{"formula": "yttrium manganese sulfide (Y2MnS4)", "sg": "Cmc2_1, no. 36", "xc": "r²SCAN+rVV10", "mean voltage with Li down to 0.05 V [V]": 0.91, "capacity for Li down to 0.05 V [mAh/g]": 327, "change of volume with Li down to 0.05 V [%]": 32}